Computed values

compound & symmetry & method & result & measured \\
\hline
YNiF$_{5}$ & C2/c & r2SCAN+U & shear modulus 39.0 GPa; Young's modulus 104 GPa; Poisson ratio 0.33; density 4.03 g/cm³; hydrostatic bulk modulus 99.5 GPa; universal anisotropy index 3.4 & - \\
Ruddlesden-Popper SrLa$_{2}$Al$_{2}$O$_{7}$ & - & r²SCAN & shear modulus 97.4 GPa; Young's modulus 247 GPa; Poisson ratio 0.27; density 6.09 g/cm³; hydrostatic bulk modulus 176 GPa; universal anisotropy index 0.59 & shear modulus = 100 GPa, Poisson's ratio = 0.203, bulk modulus = 137 GPa \\
Bi7FeSb24Se48 & Cm & r2SCAN+rVV10 & shear modulus 9 GPa; Young's modulus 26 GPa & - \\
Y$_{2}$CuAg$_{3}$ & P4mm & r²SCAN & shear modulus 26.6 GPa; Young's modulus 72.2 GPa; Poisson ratio 0.35; density 7.69 g/cm³; hydrostatic bulk modulus 81.9 GPa; universal anisotropy index 1.3 & - \\
In$_{3}$Se$_{4}$ & C2/m & r2SCAN+rVV10 & shear modulus 29 GPa; Young's modulus 73 GPa & - \\
Ba$_{2}$Ir$_{3}$O$_{8}$ & C2/m & r²SCAN & shear modulus 34 GPa; Young's modulus 94 GPa & - \\
HgC$_{4}$N$_{3}$H$_{5}$Cl$_{2}$ & P2$_{1}$/m & r2SCAN+rVV10 & shear modulus 6.5 GPa; Young's modulus 17.3 GPa; Poisson ratio 0.33; density 3.37 g/cm³; hydrostatic bulk modulus 16.8 GPa; universal anisotropy index 2.9 & - \\
epsilon-Bi2O3 & Pccn & r²SCAN & shear modulus 25 GPa; Young's modulus 58 GPa & Bi2O3 (β (tetragonal)): Young's modulus = 90 GPa (490 nm film on fused quartz, (021) oriented, nanoindentation) \\